{"formula": "Cu2 Nb1 Pd2", "sg": "No. 12", "xc": "DFT (r2SCAN)", "average Bader charge of Nb [e]": 1.39, "average Bader charge of Pd [e]": -0.59, "average Bader charge of Cu [e]": -0.10}
{"formula": "Hf2TiSe3S3", "sg": "P1", "xc": "DFT (LDA)", "V/N [Å³ per atom]": 21.1}